{"compound": "AsCuF4", "space_group": "Cmmm", "method": "GGA-PBE", "remark": "doubtful: it includes the strain energy of another functional's geometry", "E_form [eV/atom]": -1.54}
{"compound": "zinc blende SZn", "system": "ε_biax = -1.2% in the (001) plane", "method": "GGA-PBE", "calculated smallest valence-to-conduction band gap at the same k-point [eV]": 2.030, "observed": "unstrained SZn (sphalerite, F-43m): band gap = 3.6 eV"}
{"compound": "F3SnTl", "space_group": "Cm", "method": "HSE06", "calculated E_g [eV]": 4.11}
{"compound": "GaSeCl", "space_group": "Pnnm", "method": "HSE06+D3", "E_form [eV/atom]": -1.00}